DFT results

formula; space group; case; method; remark; result; observed
orthorhombic LaNiPdAs2; F222; -; DFT (r2SCAN); -; "D_calc 8.158 g cm⁻³; mean nearest-neighbour distance 2.630 angstrom; average bond length from Ni to its 4 closest atoms 2.469 angstrom; average bond length from Pd to its 4 closest atoms 2.469 angstrom"; -
RbGeH3; R3m; -; r2SCAN+rVV10; -; "D_calc 3.07 g cm⁻³; decomposition energy ΔEd (compound minus competing phases) 35 meV/atom; E_coh 2.55 eV per atom"; -
ScAl2N3; Cmc21; -; DFT (r2SCAN); -; "D_calc 3.397 g cm⁻³; mean nearest-neighbour distance 1.925 angstrom; a-axis lattice constant 3.237 angstrom; unit-cell parameter b 17.26 angstrom; lattice parameter c 4.932 angstrom; avg. NN distance at the Al site (4 neighbors) 1.905 angstrom"; -
Mn0.75Fe0.25SiO3; P21/c; random mixed crystal; r2SCAN+U; -; "D_calc 3.83 g cm⁻³; relative excess volume V^E/V_Vegard 0.0 %"; -
Ti3GaN; P4/mbm; -; DFT (r2SCAN); -; D_calc 5.52 g cm⁻³; -
orthorhombic NbMoBC; Cmcm; -; DFT (r2SCAN); -; "D_calc 8.13 g cm⁻³; decomposition energy ΔEd (compound minus competing phases) -47 meV/atom; E_coh 7.10 eV per atom; density of states at the Fermi energy 0.29 per eV per atom"; -
tetragonal CrAg3Te4; P-42m; -; DFT (r2SCAN); -; "D_calc 6.412 g cm⁻³; mean nearest-neighbour distance 2.660 angstrom"; -
rhombohedral Zn2InTaO6; R3; -; DFT (r2SCAN); -; "D_calc 7.62 g cm⁻³; decomposition energy ΔEd (compound minus competing phases) 49 meV/atom; E_coh 5.22 eV per atom"; -
monoclinic Pd3Ge2O5; Cm; -; DFT (r2SCAN); -; "D_calc 8.10 g cm⁻³; decomposition energy ΔEd (compound minus competing phases) 57 meV/atom; E_coh 4.58 eV per atom; density of states at the Fermi energy 0.32 per eV per atom"; -
orthorhombic Ba3Al2N4; Pnna; -; DFT (r2SCAN); -; "D_calc 5.44 g cm⁻³; decomposition energy ΔEd (compound minus competing phases) -48 meV/atom; E_coh 4.73 eV per atom"; density 5.457 g/cm³ (orthorhombic, single crystal, calculated from lattice parameters)
tetragonal Fe4Co4PtGa; P4/mmm; -; DFT (r2SCAN); -; "D_calc 9.99 g cm⁻³; decomposition energy ΔEd (compound minus competing phases) 103 meV/atom; E_coh 4.82 eV per atom; density of states at the Fermi energy 0.41 per eV per atom"; -
triclinic C6H4O4N2·H2O; P-1; -; r2SCAN+rVV10; -; "D_calc 1.80 g cm⁻³; decomposition energy ΔEd (compound minus competing phases) 223 meV/atom; E_coh 4.97 eV per atom"; -
rhombohedral In3CrO6; R-3; -; DFT (r2SCAN); -; "D_calc 6.69 g cm⁻³; decomposition energy ΔEd (compound minus competing phases) 17 meV/atom; E_coh 4.74 eV per atom"; -
monoclinic VSbO5; C2/c; -; DFT (r2SCAN); -; D_calc 4.17 g cm⁻³; -
rhombohedral MgSb2Te4; R-3m; -; vdW-DF3-opt2; -; "D_calc 5.96 g cm⁻³; decomposition energy ΔEd (compound minus competing phases) 10 meV/atom"; -
trigonal ordered ScZr0.5Ti0.5In; P-3m1; -; DFT (r2SCAN); -; "D_calc 5.796 g cm⁻³; mean nearest-neighbour distance 2.958 angstrom; average bond length from Zr to its 14 closest atoms 3.252 angstrom; average bond length from Ti to its 14 closest atoms 3.214 angstrom"; -
inverse spinel NiCo2O4; Imma; -; r2SCAN+U; -; D_calc 5.91 g cm⁻³; NiCo2O4 (spinel, Fd-3m): density 5.99 g/cm³ (powder, theoretical (X-ray) density)
B1 TiC; -; -; DFT (r2SCAN); -; "D_calc 4.91 g cm⁻³; decomposition energy ΔEd (compound minus competing phases) -47 meV/atom; E_coh 7.12 eV per atom; density of states at the Fermi energy 0.13 per eV per atom"; density 4.9 g/cm³ (cubic), cohesive energy 328 kcal/mol
orthorhombic (NH4)4P4O12; Cmce; -; r2SCAN+rVV10; -; "D_calc 1.86 g cm⁻³; decomposition energy ΔEd (compound minus competing phases) -33 meV/atom; E_coh 4.25 eV per atom"; density 1.81 g/cm³ (ammonium tetrametaphosphate, single crystal, X-ray density, X-ray diffraction)
Be3Hg2Si5As10; I-4; -; r2SCAN+rVV10; -; "D_calc 5.29 g cm⁻³; decomposition energy ΔEd (compound minus competing phases) 49 meV/atom; E_coh 3.55 eV per atom"; -
trigonal LiAsTeO6; P-31c; -; DFT (r2SCAN); -; "D_calc 5.06 g cm⁻³; decomposition energy ΔEd (compound minus competing phases) -13 meV/atom; E_coh 4.01 eV per atom"; -
monoclinic Co2Sb2O5; C2/c; -; r2SCAN+U+rVV10; -; "D_calc 6.15 g cm⁻³; decomposition energy ΔEd (compound minus competing phases) 109 meV/atom"; -
amorphous Si62Al32Sr6 oxide; -; -; r2SCAN+rVV10; a learned potential made the glass; "material density 2.564 g cm⁻³; Young's modulus of elasticity 70.360 GPa; average number of nearest neighbors per cation 4.238; average distance between bonded atoms 1.773 angstrom; per-atom formation energy -3.043 eV per atom"; -
melt-quenched amorphous copper-silicon (73 at.% Cu and 27 at.% Si); -; -; DFT (r2SCAN); a learned potential made the glass; "material density 7.335 g cm⁻³; CN_avg 11.7; average distance between bonded atoms 2.542 angstrom; per-atom formation energy 0.0177 eV per atom"; -